Calculated properties

1. Hf₂WTiO₈ (hafnium tungsten titanium oxide) (space group Pm), Nb on the Hf site (site 1 of 2), 1 in 4: r²SCAN (remark: doubtful) substitution energy E_sub 3.1 eV
2. Hf3ZrCN2 (space group R3m), O substituting for N (next to 6 Hf), 1 in 8: GGA-PBEsol substitution energy E_sub -1.3 eV
3. Cd2HgTe3 (space group Cc), Al substituting for Hg, 1 in 6: r²SCAN (remark: doubtful) substitution energy E_sub 0.0 eV
4. AgBa₂O₆I (space group R3̄), Te on the I site, 1 in 4: r2SCAN+D3(BJ) substitution energy E_sub -1.9 eV
5. diamond-cubic germanium, substitutional S, 1 in 54: LDA (remark: doubtful: it includes the strain energy of another functional's geometry) substitution energy E_sub 0.8 eV
6. LiIO₃ (lithium iodate) (space group P3), Pb on the Li site, 1 in 6: r2SCAN+rVV10 (remark: doubtful: it includes the strain energy of another functional's geometry) substitution energy E_sub 4.9 eV
7. PbLi₂GeCl₆ (space group R3), Ga on the Ge site, 1 in 4: HSE06 (remark: doubtful: it includes the strain energy of another functional's geometry) substitution energy E_sub 0.2 eV
8. KN₂O₂SF₅ (space group P2₁/m), Se on the S site, 1 in 4: HSE06+D3(BJ) substitution energy E_sub 1.0 eV
9. TiVO₃ (titanium vanadium oxide) (space group P1), Zr on the Ti site (site 3 of 4), 1 in 8: GGA-PBEsol (remark: not the ground state; doubtful) substitution energy E_sub -0.1 eV
10. Cd₃Mg₂Se₂Te₃ (space group Cm), Sb on the Te site (site 2 of 3), 1 in 9: r²SCAN (remark: doubtful) substitution energy E_sub 1.9 eV
11. Y₂HfP₃ (yttrium hafnium phosphide) (space group P3̄m1), Ti on the Y site, 1 in 8: MS-B86bl (remark: doubtful: it includes the strain energy of another functional's geometry) substitution energy E_sub 2.0 eV
12. beta-Ti3Au (space group Pm-3n), Si substituting for Au, 1 in 8: r2SCAN+SOC (remark: doubtful: it includes the strain energy of another functional's geometry) substitution energy E_sub -0.2 eV